DFT results

YbO2H (space group Pnma, #62); r2SCAN meta-GGA; first-neighbor distance r(O–H) 0.99 Å; first-neighbor distance r(Yb–O) 2.17 Å
Fe7Ca3Si6O24 (space group P1, #1); r²SCAN+U; first-neighbor distance r(Si–O) 1.64 Å; first-neighbor distance r(Fe–O) 1.99 Å; first-neighbor distance r(Ca–O) 2.35 Å
RuMnSi2 (space group Pmma, #51); r2SCAN meta-GGA; first-neighbor distance r(Mn–Si) 2.37 Å; first-neighbor distance r(Ru–Si) 2.47 Å
SnK2Br6 (space group P4/mnc, #128); r²SCAN+rVV10; first-neighbor distance r(Sn–Br) 2.61 Å; first-neighbor distance r(K–Br) 3.41 Å
InAuCuY (space group F-43m, #216); r2SCAN meta-GGA; first-neighbor distance r(Cu–In) 2.94 Å; first-neighbor distance r(Y–Au) 2.94 Å; first-neighbor distance r(Y–Cu) 2.94 Å
ULa2K3Se6 (space group C2/m, #12); r²SCAN+rVV10; first-neighbor distance r(U–Se) 2.98 Å; first-neighbor distance r(La–Se) 3.02 Å; first-neighbor distance r(K–Se) 3.31 Å
Au7Ag2Cu2 (space group Imm2, #44); r2SCAN meta-GGA; first-neighbor distance r(Cu–Au) 2.58 Å; first-neighbor distance r(Ag–Au) 2.75 Å
BaCaAu2Sb2 (space group P-3m1); r²SCAN+rVV10; first-neighbor distance r(Au–Sb) 2.73 Å; first-neighbor distance r(Ca–Au) 3.26 Å; first-neighbor distance r(Ba–Sb) 3.55 Å
InI2Br (space group P-1, #2); r²SCAN+rVV10; first-neighbor distance r(In–Br) 2.72 Å; first-neighbor distance r(In–I) 2.91 Å
GaZn2IrBa (space group P4/mmm, #123); r2SCAN meta-GGA; first-neighbor distance r(Ir–Ga) 2.38 Å; first-neighbor distance r(Ir–Zn) 2.45 Å; first-neighbor distance r(Ba–Zn) 3.42 Å
FeSc6As2 (space group P-62m, #189); r2SCAN meta-GGA; first-neighbor distance r(Sc–Fe) 2.64 Å; first-neighbor distance r(Sc–As) 2.82 Å
GaBr2 (space group R3c); r²SCAN+rVV10; first-neighbor distance r(Ga–Br) 2.34 Å
Fr5Br4F (space group I4, #79); r²SCAN+rVV10; first-neighbor distance r(Fr–F) 2.94 Å; first-neighbor distance r(Fr–Br) 3.56 Å
Cu3Na3As2 (space group R-3m, #166); r2SCAN meta-GGA; first-neighbor distance r(Cu–As) 2.35 Å; first-neighbor distance r(Na–As) 3.01 Å
Ti8CN2 (space group C2/m, #12); r2SCAN meta-GGA; first-neighbor distance r(Ti–N) 2.04 Å; first-neighbor distance r(Ti–C) 2.09 Å
GaRh6Cr (space group P4/mmm, #123); r2SCAN meta-GGA; first-neighbor distance r(Cr–Rh) 2.65 Å; NN Rh–Rh separation 2.65 Å; first-neighbor distance r(Rh–Ga) 2.68 Å
Mn2Rb3Br4Cl3 (space group Immm, #71); r²SCAN+U+rVV10; first-neighbor distance r(Mn–Cl) 2.52 Å; first-neighbor distance r(Mn–Br) 2.66 Å; first-neighbor distance r(Rb–Br) 3.39 Å
CuCaP4O12 (space group C2/c, #15); r²SCAN+U; first-neighbor distance r(P–O) 1.47 Å; first-neighbor distance r(Cu–O) 1.97 Å; first-neighbor distance r(Ca–O) 2.24 Å
Au2V2Ta (space group I4/mmm, #139); r2SCAN meta-GGA; first-neighbor distance r(Ta–V) 2.74 Å; first-neighbor distance r(V–Au) 2.75 Å
Pt8FeV2 (space group C2/m, #12); r2SCAN meta-GGA; first-neighbor distance r(V–Pt) 2.66 Å; first-neighbor distance r(Fe–Pt) 2.70 Å
InNiFrF6 (space group Imma, #74); r²SCAN+U; first-neighbor distance r(Ni–F) 1.97 Å; first-neighbor distance r(In–F) 2.06 Å; first-neighbor distance r(Fr–F) 3.12 Å
Ce2KS4 (space group Fd-3m, #227); r²SCAN+rVV10; first-neighbor distance r(Ce–S) 2.79 Å; first-neighbor distance r(K–S) 2.99 Å
BiAsN (space group Cm, #8); r²SCAN+rVV10; NN N–N separation 1.10 Å; first-neighbor distance r(Bi–As) 2.76 Å
Sc4NS (space group C2/m, #12); r2SCAN meta-GGA; first-neighbor distance r(Sc–N) 2.23 Å; first-neighbor distance r(Sc–S) 2.50 Å
CdBe2BaH8 (space group P-3m1, #164); r2SCAN meta-GGA; first-neighbor distance r(Be–H) 1.43 Å; first-neighbor distance r(Cd–H) 1.98 Å; first-neighbor distance r(Ba–H) 2.72 Å
In2CuBa (space group Cmcm, #63); r2SCAN meta-GGA; first-neighbor distance r(Cu–In) 2.69 Å; first-neighbor distance r(Ba–Cu) 3.49 Å
EuSeO3Br (space group Pnma, #62); r2SCAN meta-GGA; first-neighbor distance r(Se–O) 1.68 Å; first-neighbor distance r(Eu–O) 2.26 Å; first-neighbor distance r(Eu–Br) 2.94 Å
Pt5GeAs (space group P4/mmm, #123); r2SCAN meta-GGA; first-neighbor distance r(Pt–As) 2.54 Å; first-neighbor distance r(Pt–Ge) 2.78 Å
Cu14AuGa (space group Amm2); r2SCAN meta-GGA; NN Cu–Cu separation 2.50 Å; first-neighbor distance r(Cu–Au) 2.57 Å; first-neighbor distance r(Cu–Ga) 2.57 Å
Cs2ReI4Cl2 (space group C2/m); r²SCAN+rVV10; first-neighbor distance r(Re–Cl) 2.37 Å; first-neighbor distance r(Re–I) 2.74 Å; first-neighbor distance r(Cs–Cl) 3.67 Å
GaPd2SrGe (space group P4/nmm, #129); r2SCAN meta-GGA; first-neighbor distance r(Pd–Ge) 2.53 Å; first-neighbor distance r(Pd–Ga) 2.57 Å; first-neighbor distance r(Sr–Pd) 3.34 Å
Mg2PdAu6 (space group C2/m); r2SCAN meta-GGA; first-neighbor distance r(Mg–Pd) 2.78 Å; NN Au–Au separation 2.79 Å; first-neighbor distance r(Mg–Au) 2.80 Å